Formula; Space group; System; Theory; Remark; Result
zinc zirconium niobium oxide ZnZrNb2O8; #3; O vacancy (V_O), Wyckoff 2e, x = 0.28, y = 0.8, z = 0.81; r²SCAN with HSE06 band edges; further charges may be stable; "zero-phonon line for hole capture in charge state +1 3.59 eV; Franck–Condon shift for hole capture at charge +1 1.05 eV; mean phonon energy E_ph for capture of a hole by the +1 charge state 62 meV; Huang–Rhys factor S (lower bound, hole capture, q = +1) 16.9; classical nonradiative hole-trapping barrier (defect charge +1 before capture) 1.53 eV; photoluminescence peak energy for radiative recombination of a valence-band hole with the defect in charge state +1 2.54 eV"
B20 TcSi; -; -; isotropic Eliashberg theory in PBEsol; -; isotropic Eliashberg T_c 1.4 K
rubidium silver hafnium selenide Rb2Ag2HfSe4; #21; -; PBEsol; -; V/N 28.9 Å^3/atom
La-Ru compound La3Ru; #62; -; r2SCAN; -; "superconducting gap Δ 1.0 meV; relative spread of SC gap values 34 %; London penetration depth λ_L 160 nm; superconducting coherence length 18 nm; electronic specific heat coefficient γ including electron-phonon enhancement 21 mJ/(K² mol of formula units); electronic density of states N(E_F) for both spin directions 1.04 per eV per atom"
Li-Cu-Ga compound LiCuGa; #194; -; r2SCAN; -; magnetic moment 0.00 Bohr magnetons per atom
thallium barium lanthanum fluoride TlBa2LaF8; #119; -; HSE06; -; calculated E_gap 6.15 eV
SbP5O14; #62; Sn on the Sb site (Sn_Sb), in the growth regime where the defect forms most readily; r²SCAN with HSE06 band edges; -; "E_form at the VBM (q = +1) -1.11 eV; E_form at the VBM (q = 0) 1.39 eV; E_form at the VBM (q = -1) 4.16 eV"
Sr4Pd5P5; Cmcm; -; r2SCAN; -; DOS(E_F) 0.35 per eV per atom